Simulation summary

At the r2SCAN level, K4Pa3NpN8 [R-3m] shows a sizes of spin moments (with spin-orbit coupling, Np) of 1.76 μB and a net spin moment (with spin-orbit coupling) of 1.85 μB per formula unit.